DFT results

| formula | functional | remark | result |
|---|---|---|---|
| amorphous Si44Ge16Se26Te14 | r2SCAN+rVV10 | a learned potential made the glass | harmonic heat capacity (500 K) 0.382 J/(g K); harmonic heat capacity (600 K) 0.387 J/(g K) |
| amorphous Sb21Ge10Te59Se10 | r2SCAN+rVV10 | a learned potential made the glass | harmonic heat capacity (500 K) 0.213 J/(g K); harmonic heat capacity (600 K) 0.214 J/(g K) |
| amorphous Ga12Se53S35 | r2SCAN+rVV10 | a learned potential made the glass | harmonic heat capacity (500 K) 0.394 J/(g K); harmonic heat capacity (600 K) 0.398 J/(g K) |
| amorphous La0.59Hf0.41O1.077N0.419 | r2SCAN+rVV10 | a learned potential made the glass | harmonic heat capacity (500 K) 0.322 J/(g K); harmonic heat capacity (600 K) 0.330 J/(g K) |
| amorphous Ge26Se40Te34 | r2SCAN+rVV10 | a learned potential made the glass | harmonic heat capacity (500 K) 0.261 J/(g K); harmonic heat capacity (600 K) 0.262 J/(g K) |
| amorphous In50Sb16.67Te33.33 | r2SCAN+rVV10 | a learned potential made the glass | harmonic heat capacity (100 K) 0.178 J/(g K); harmonic heat capacity (150 K) 0.193 J/(g K); harmonic heat capacity (200 K) 0.199 J/(g K); harmonic heat capacity (250 K) 0.202 J/(g K); harmonic heat capacity (300 K) 0.204 J/(g K); harmonic heat capacity (400 K) 0.205 J/(g K) |
| amorphous Si0.65Al0.18B0.17O0.498N0.885 | r2SCAN+rVV10 | a learned potential made the glass | harmonic heat capacity (100 K) 0.188 J/(g K); harmonic heat capacity (150 K) 0.345 J/(g K); harmonic heat capacity (200 K) 0.492 J/(g K); harmonic heat capacity (250 K) 0.620 J/(g K); harmonic heat capacity (300 K) 0.728 J/(g K); harmonic heat capacity (400 K) 0.893 J/(g K) |
| amorphous Ge42As27Se31 | r2SCAN+rVV10 | a learned potential made the glass | harmonic heat capacity (500 K) 0.325 J/(g K); harmonic heat capacity (600 K) 0.327 J/(g K) |